DFT results

With r2SCAN meta-GGA, we obtain for SnWMo2O8 [C2/m] a M_tot per f.u. of 0.00 μ_B.
With r2SCAN meta-GGA, we obtain for Nb7O20Sn3 [#15] (remark: the magnetic order is undecided) a total magnetic moment of 0.98 μB/formula unit.
Calculations on Ti2Cu2Be15 [R-3m] with r2SCAN meta-GGA yield a net moment per formula unit of 0.00 μB.
Calculations on GaLa5Te4 [#87] with r2SCAN+rVV10 yield a total magnetic moment of 0.00 μB/formula unit.